Computed values

When Tc4Li2O9 (space group No. 15) is calculated with r2SCAN meta-GGA, the volume is 10.2 Å³ per atom.
We ran r2SCAN+rVV10 on an InSb(100) [F-43m]/AgInO2(01-12) [R-3m] stack and found that its work of separation is 0.868 J/m², its shortest distance across is 2.15 Å and its interface dipole is -0.148 eV.
When Mn3CrP4O16 (space group No. 1) is calculated with r2SCAN+U, the formation energy is -2.35 eV per atom.
When a neutral Ba vacancy (4-fold site) in Ba3PtO4 (space group I4/mmm) (32-atom cell, from the pure elements) is calculated with GGA-PBEsol (remark: doubtful: two programs disagree under PBEsol), the formation energy is 3.69 eV.
When VScN2 (space group No. 166) is calculated with r2SCAN meta-GGA, the bulk modulus is 239 GPa.
When Pd5CaSi (space group No. 123) is calculated with r2SCAN meta-GGA, the width of hyperbolic range is 0.00 eV and the mean interband ε2 from 800 to 2500 nm is 24.
We ran r2SCAN meta-GGA on V3Li2Se4 (space group No. 164) and found that its computed band gap is 1.58 eV.
When amorphous InGaSnOx (In:Ga:Sn = 48:36:16) is calculated with r2SCAN with HSE06's shift (remark: a learned potential made the glass), the refractive index at 633 nm is 2.037.